Measured properties

composition	Sommerfeld coefficient (measured) [mJ/(mol K²)]
Ti0.1Nb0.9 (Im-3m, bcc)	10
YbCu2Si2 (from C/T vs T^2 fit between 10 and 14 K)	131
V0.3Ti0.7 (Im-3m, bcc, normal state)	10
Mg2Si0.5Sn0.5 (polycrystal, 1.9e+20 carriers per cm³, n-type, Sb-doped, Mg excess)	0.36
Cu (approximate)	0.63
Pb (rough value)	2.9
UCo2Zn20	299
YbAgCu4 (heavy-fermion low-temperature C/T)	245